Simulation summary

Bi1 Te3 Y1 [P2₁/m] | r2SCAN+rVV10 | electron density of states mass: 1.6 m_e | effective density of conduction states at 300 K: 5e+19 per cm³ | distance to the next conduction band: 0.23 eV | hole mass: 0.78 m_e | hole density of states mass: 1.5 m_e | effective density of valence states at 300 K: 4.5e+19 per cm³
delafossite LuAgO₂ | r2SCAN | strongest infrared line: 304 cm-1 | strongest infrared line's intensity: 1438 km/mol | total infrared intensity: 2317 km/mol | highest polar longitudinal frequency: 639 cm-1
Sr3Al2P4 [C2/c], Al vacancy | r2SCAN with HSE06 band edges (remark: further charges may be stable) | transition level above valence band (+3/+1): 0.42 eV | transition level below conduction band (+3/+1): 1.55 eV | transition level above valence band (+1/-3): 0.92 eV | transition level below conduction band (+1/-3): 1.06 eV
ordered Si₀.₅Ge₀.₄Sn₀.₁ [Imm2], -1.2% uniaxial strain parallel to [001] | PBEsol | computed band gap: 0.00 eV
K5LiSbAs [R3m] | HSE06 | volume: 35.4 Å³/atom
Cl6 Ir1 Li1 Rb2 [I4/m] | PET-MAD-S 1.6 (machine-learned potential) (remark: doubtful) | lowest optical phonon at the zone centre (negative if imaginary): 35.62 cm⁻¹
neodymium niobate [C2/c] | r2SCAN | electron mass (at 20° from the normal to the ab plane): 0.89 m_e | electron mass (along b): 1.9 m_e | electron mass (at 20° from a): 2.0 m_e
Sr2NiGe3 [Fmmm] | r2SCAN | permittivity at 633 nm (ε1): 4.2 | permittivity at 633 nm (ε2): 11